formula & symmetry & case & functional & remark & result \\
\hline
Mg$_6$RhIr$_2$ & No. 164 & - & DFT (r2SCAN) & - & distance to the convex hull 22 meV atom⁻¹; E$_{coh}$ 3.69 eV atom⁻¹; D(E$_F$) 0.31 per eV per atom; unrenormalised electronic heat capacity coefficient 6.66 mJ/(mol K²); density 7.15 g/cm³; heat of formation with spin-orbit effects included -0.352 eV atom⁻¹ \\
BaAgIn$_3$ & No. 107 & - & DFT (r2SCAN) & - & distance to the convex hull 0.0 meV atom⁻¹; E$_{coh}$ 2.89 eV atom⁻¹; D(E$_F$) 0.40 per eV per atom; unrenormalised electronic heat capacity coefficient 4.70 mJ/(mol K²); density 6.93 g/cm³ \\
CrTiS3 & R-3 & - & DFT (r2SCAN) & - & distance to the convex hull 36 meV atom⁻¹; E$_{coh}$ 4.71 eV atom⁻¹; D(E$_F$) 0.23 per eV per atom; unrenormalised electronic heat capacity coefficient 2.65 mJ/(mol K²); density 3.68 g/cm³ \\
MgAu$_5$Zn$_6$ & No. 71 & - & DFT (r2SCAN) & - & distance to the convex hull 44 meV atom⁻¹; E$_{coh}$ 2.54 eV atom⁻¹; D(E$_F$) 0.22 per eV per atom; unrenormalised electronic heat capacity coefficient 6.1 mJ/(mol K²); density 12.29 g/cm³; heat of formation with spin-orbit effects included -0.246 eV atom⁻¹ \\
La2NiSn & R3m & - & PBEsol+DMFT & - & Sommerfeld parameter γ 6.432 mJ/(mol K²) \\
NbMnAl2 & P4/mmm & - & DFT (r2SCAN) & - & distance to the convex hull 32 meV atom⁻¹; E$_{coh}$ 4.54 eV atom⁻¹; D(E$_F$) 0.44 per eV per atom; unrenormalised electronic heat capacity coefficient 4.16 mJ/(mol K²); density 5.47 g/cm³ \\
Sr$_2$Mg$_{15}$Ag$_2$ & No. 166 & - & DFT (r2SCAN) & - & distance to the convex hull 61 meV atom⁻¹; E$_{coh}$ 1.88 eV atom⁻¹; D(E$_F$) 0.46 per eV per atom; unrenormalised electronic heat capacity coefficient 20.7 mJ/(mol K²); density 2.67 g/cm³ \\
MgNi$_5$Ga$_2$ & No. 139 & - & DFT (r2SCAN) & - & distance to the convex hull 92 meV atom⁻¹; E$_{coh}$ 4.06 eV atom⁻¹; D(E$_F$) 0.53 per eV per atom; unrenormalised electronic heat capacity coefficient 10.00 mJ/(mol K²); density 8.04 g/cm³ \\
amorphous Si–Ti–B–O (21.4 at.% Si, 8.5 at.% Ti, 4.1 at.% B and 66 at.% O) & - & - & r²SCAN+rVV10 & a learned potential made the glass & vibrational entropy S$_{vib}$ at 300 K 1.82 k_B per atom; zero-point energy (ZPE) 100 meV atom⁻¹ \\
NaRhS$_2$ & No. 164 & (11$\bar{2}$0) face, 3.6 Å film & PBEsol+DMFT & - & Sommerfeld parameter γ 9.236 mJ/(mol K²) \\
TiIrCoAl & F-43m & - & PBEsol+DMFT & - & Sommerfeld parameter γ 21.672 mJ/(mol K²) \\
Sc$_2$ZrSe$_4$ & No. 12 & - & DFT (r2SCAN) & - & distance to the convex hull 60 meV atom⁻¹; E$_{coh}$ 5.20 eV atom⁻¹; D(E$_F$) 0.17 per eV per atom; unrenormalised electronic heat capacity coefficient 2.73 mJ/(mol K²); density 5.05 g/cm³ \\
MgIn2TiO6 & R3 & - & DFT (r2SCAN) & - & C$_v$(50 K) 23 J/(mol K); C$_v$(100 K) 69 J/(mol K); C$_v$(200 K) 149 J/(mol K); C$_v$(298 K) 191 J/(mol K); C$_v$(600 K) 232 J/(mol K); C$_v$(1000 K) 243 J/(mol K) \\
Na2Al2TeS3 & C2 & - & r²SCAN+rVV10 & - & vibrational entropy S$_{vib}$ at T = 50 K 33.6 J/(mol K); vibrational entropy S$_{vib}$ at T = 100 K 88.8 J/(mol K); vibrational entropy S$_{vib}$ at T = 200 K 181.6 J/(mol K); vibrational entropy S$_{vib}$ at T = 298 K 248.8 J/(mol K); vibrational entropy S$_{vib}$ at T = 600 K 380.0 J/(mol K); vibrational entropy S$_{vib}$ at T = 1000 K 479.2 J/(mol K) \\
Sr$_2$AuZn$_4$Ga$_3$ & No. 115 & - & DFT (r2SCAN) & - & distance to the convex hull 39 meV atom⁻¹; E$_{coh}$ 2.56 eV atom⁻¹; D(E$_F$) 0.48 per eV per atom; unrenormalised electronic heat capacity coefficient 11.2 mJ/(mol K²); density 6.85 g/cm³; heat of formation with spin-orbit effects included -0.425 eV atom⁻¹ \\
TiSi$_3$O$_8$ & No. 47 & - & DFT-PBEsol & - & frequency of the lowest Γ-point optical mode (negative values denote imaginary frequencies) 139.1 cm⁻¹; mean coefficient of linear thermal expansion at T = 300 K 4.796 ppm/°C; heat-capacity-weighted average of the mode Grüneisen parameters at 300 K 1.243; Cp (300 K) 187.7 J/(mol K); entropy (298.15 K) 128.9 J/(mol K) \\